First-principles data

Compound	Space group	Functional	Spin contribution to the magnetization [T]
Ni3La	R-3m, rhombohedral	r²SCAN+SOC	0.06
Zn3Pd12Mn	P4/mmm, tetragonal	r²SCAN+SOC	0.25
MnLa3N5	I4/mcm, tetragonal	r²SCAN+SOC	0.09
CoFeP	P-62m, hexagonal	r²SCAN+SOC	0.80
V6SnGe	Amm2	r²SCAN+SOC	0.20
Ti4ZrSe8	R-3m, rhombohedral	r²SCAN+SOC	0.05
InFe8Nb3	P3m1, trigonal	r²SCAN+SOC	1.18
MnTaGe	Pnma, orthorhombic	r²SCAN+SOC	0.57